DFT results

With PET-OMAD-S (machine-learned potential), we obtain for hexagonal HfNb2AlC2 [P6_3/mmc] a volume of the conventional unit cell (Z = 2) of 164.2 Å³ and a volume per atom of 13.68 Å³.

Calculations on hexagonal BaYGa4 [P6/mmm] with PBE yield a volume of the conventional unit cell of 149.7 Å³ and a number of formula units Z of 1.

Calculations on trigonal NbWCO [P3m1] with PET-OMAD-S (machine-learned potential) yield a volume of the conventional unit cell (Z = 1) of 50.16 Å³.

Calculations on MgZnPbSnTe4 [P2/m] with SevenNet-l3i5 (machine-learned potential) yield a volume of the conventional unit cell of 238.0 Å³ and a number of formula units Z of 1.

Calculations on 15R-silicon carbide with GFN1-xTB (tight binding) yield a volume of the conventional unit cell (hexagonal axes, Z = 15) of 338.7 Å³.

With PET-OMAD-S (machine-learned potential), we obtain for orthorhombic Cd2HgSe2Te [Imm2] a volume of the conventional unit cell (12 atoms) of 363.3 Å³.

Calculations on defect chalcopyrite cadmium thioaluminate [I-4] with SevenNet-0 (machine-learned potential) yield a volume of the conventional unit cell of 327.1 Å³ and a number of atoms in the cell of 14.

With PBE, we obtain for orthorhombic Ta3W [Cmmm] a volume of the conventional unit cell of 141.4 Å³ and a number of atoms in the cell of 8.

Calculations on orthorhombic InSn2 [Pnnm] with r2SCAN (remark: doubtful: it relaxed to a cell whose proportions differ from the given one's by over 8%) yield a volume of the conventional unit cell (Z = 2) of 183.8 Å³ and a volume per atom of 30.64 Å³.

Calculations on monoclinic BeZnCd4Te6 [Cm] with r2SCAN+SOC yield a volume of the conventional unit cell of 758.5 Å³ and a number of formula units Z of 2.

Calculations on Pt5Au [P4/mmm] with LDA yield a volume of the conventional unit cell of 90.84 Å³ and a number of atoms in the cell of 6.

Calculations on tetragonal TiMoGe4 [P4/mmm] with PBEsol yield a volume of the conventional unit cell of 91.12 Å³ and a number of formula units Z of 1.

With MACE-MPA-0 (machine-learned potential), we obtain for FeB-type YNi [Pnma] a volume of the conventional unit cell of 162.3 Å³ and a number of formula units Z of 4.

Calculations on Ti8LiPtCu2 [C2/m] with r2SCAN yield a volume of the conventional unit cell (24 atoms) of 373.6 Å³.

Calculations on ScAlN2 [R-3m] with rVV10 yield a volume of the conventional unit cell (hexagonal axes) of 122.1 Å³ and a number of atoms in the cell of 12.

Calculations on Te11Cl2 [C2] with r2SCAN+D4 yield a volume of the conventional unit cell of 891.8 Å³ and a number of formula units Z of 2.

Calculations on NiAgAu2In2 [P3m1] with rMS-RPBEl yield a volume of the conventional unit cell of 105.5 Å³ and a number of atoms in the cell of 6.

With r2SCAN, we obtain for tetragonal Ca2InO3F [P4/nmm] a volume of the conventional unit cell (14 atoms) of 203.3 Å³.

With MACE-MPA-0 (machine-learned potential), we obtain for NaLaRu2O6 [P4/mmm] a volume of the conventional unit cell of 125.0 Å³, a number of formula units Z of 1 and a volume per atom of 12.50 Å³.

Calculations on trigonal Ag2Co7Sn3 [P3m1] with PBEsol yield a volume of the conventional unit cell of 166.2 Å³, a number of formula units Z of 1 and a volume per atom of 13.85 Å³.

With LDA, we obtain for Zn5Ag [P4/mmm] a volume of the conventional unit cell of 83.55 Å³ and a number of formula units Z of 1.

Calculations on ZrO2 [P42/nmc] with PET-OMat-S+D3(BJ) (machine-learned potential) yield a volume of the conventional unit cell (Z = 2) of 67.85 Å³ and a volume per atom of 11.31 Å³.

With SevenNet-0 (machine-learned potential), we obtain for orthorhombic Nb2AsP [Imm2] a volume of the conventional unit cell of 137.3 Å³ and a number of formula units Z of 2.

With SevenNet-0 (machine-learned potential), we obtain for tetragonal Ir2ZnGa [P4/mmm] a volume of the conventional unit cell of 56.84 Å³, a number of atoms in the cell of 4 and a volume per atom of 14.21 Å³.